1. Cu3Au-type Pt3Sn: SCAN calculated band gap 0.00 eV
2. SnMoO4 (No. 15): HSE calculated band gap 2.83 eV
3. K2MoBr6 (No. 87): HSE calculated band gap 1.40 eV
4. BaSrZnSe3 (No. 62): HSE calculated band gap 2.78 eV
5. InMgF3 (Pm-3m): DD-r2SCANH calculated band gap 4.81 eV
6. Sr4PdBi2Sb2 (No. 12): HSE calculated band gap 0.00 eV
7. Li2NiMn3O8 (No. 212): HSE calculated band gap 3.14 eV
8. EuAg2Te2 (No. 164): HSE calculated band gap 1.38 eV
9. HfZrO4 (No. 65): HSE calculated band gap 5.30 eV
10. CaC2S2O6F6 (No. 148): HSE calculated band gap 8.56 eV
11. Y2CSe (No. 166): r²SCAN calculated band gap 0.10 eV
12. Sc2InAlN4 (No. 65), -1% isotropic strain within the (100) plane: HSE calculated band gap 2.00 eV